First-principles data

TPSS predicts that AuAg (P-6m2, hexagonal) has a DOS near E_F (about ±0.2 eV) of 0.296 states/eV per atom and an average Fermi velocity of 12.51 10⁵ m/s.

r²SCAN predicts that Ba2ZnIn3 (Cm, monoclinic) has a SC gap of 0.048 meV, a London penetration length of 81 nm, a coherence length ξ of 1500 nm, a phonon-enhanced Sommerfeld coefficient of 8.7 mJ/(K² mol of formula units), a N(E_F) for both spins of 0.43 per eV per atom and a plasma energy ħω_p of 2.9 eV.

r2SCAN+rVV10 predicts that Sr6SbP3 (P21/m) has an avg. Bader vol. (Sr) of 22.7 Å³, an avg. Bader vol. (Sb) of 57.9 Å³ and an avg. Bader vol. (P) of 48.6 Å³.

r2SCAN+rVV10 gives Sn-119 Moessbauer spectrometry of SnHF3 (P21/c, monoclinic) a Sn isomer shift relative to CaSnO3 or SnO2 of 3.69 mm/s, a Sn Mössbauer ΔE_Q of 1.91 mm/s, a V_zz(Sn) of -23.0 ×10²¹ V/m² and a quadrupole asymmetry parameter for tin of 0.02.

r²SCAN predicts that TbCoSi2 (Cmcm) has a number of electrons in occupied 5d states per Tb atom of 2.3, a centroid of the occupied Tb 5d PDOS (E_F = 0) of -2.89 eV, a number of electrons in occupied 3d states per Co atom of 8.1, a centroid of the occupied Co 3d PDOS (E_F = 0) of -1.73 eV, a number of electrons in occupied 3p states per Si atom of 2.9 and a centroid of the occupied Si 3p PDOS (E_F = 0) of -3.56 eV.

r2SCAN+rVV10 and r2SCAN predicts that Cd2SeS (P3m1, trigonal) has a longitudinal e_max of 0.42 C/m², a longitudinal d_max of 9.5 pC/N, a maximum piezoelectric strain constant in shear of 15.2 pC/N, a hydrostatic charge coefficient d_h (absolute value) of 0.2 pC/N, a maximum g_33 over all directions of 105 mV m/N and a largest squared thickness coupling factor of 2.3 %.

r2SCAN+rVV10 gives GdH2Br (R-3m, rhombohedral) a shear modulus of 24.6 GPa, a Young's modulus E of 61.0 GPa, a ν of 0.24, a volumetric mass density of 6.19 g cm⁻³, a B of 32.5 GPa and a universal elastic anisotropy (A_U) of 4.2.

r²SCAN predicts that La5Ir2Pt2 (Cmce, orthorhombic) has a closest Ir–Ir contact distance of 2.90 Å, a shortest La–Ir distance of 3.01 Å and a shortest La–Pt distance of 3.06 Å.